- FeCo2Ge2 (Pmma), neutral Ge vacancy, site 2f at 0.25 0.5 0.8, Ge-rich: DFT-r2SCAN (remark: ends as Co on Ge's site beside a vacancy of Co) unrelaxed formation energy E_f 2.49 eV, net moment change 4.4 Bohr magnetons
- ScAlN₂ (Pmc2₁), neutral scandium-site vacancy, Sc-rich: DFT-r2SCAN unrelaxed formation energy E_f 10.60 eV, net moment change 3 Bohr magnetons
- Zr₅Sn₃ (P6₃/mcm), neutral zirconium-site vacancy, site 4d at 1/3 2/3 0, Zr-rich: DFT-r2SCAN unrelaxed formation energy E_f 2.45 eV